DFT results

1. calcium oxide (100)/calcium magnesium nitride (10-11) interface: r²SCAN+rVV10 interfacial work of separation 1.46 J/m^2, minimum distance across the interface d_min 2.00 Å, interface dipole -0.349 eV